Simulation summary

crystal & space group & system & theory & mean electron mass [electron masses] \\
\hline
Cs4CdIn2Cl12 & R-3m & on the lattice of Cs4CdBi2Cl12 & MS0 & 0.40 \\
MnSc2O4 & Fd-3m & - & r²SCAN+U & 1.00 \\
C$_{14}$H$_{8}$Cl$_{5}$O$_{3}$PS & P$\bar{1}$ & - & r²SCAN+rVV10 & 4.00 \\
KCoSe2 & R3m & - & BLYP & 0.43 \\